First-principles data

## Sc0.35In0.65NbO4 (space group P2/c), random alloy
DFT-r2SCAN results
average first-neighbour Sc–O interatomic distance: 2.13 Å
average first-neighbour In–O interatomic distance: 2.17 Å